## hexagonal Zr₅AlSb₃ (P6₃/mcm, #193), (10-11) surface, terminated by a half-occupied layer of Al, with Zr beneath
r²SCAN results
E_vac − E_F: 3.70 eV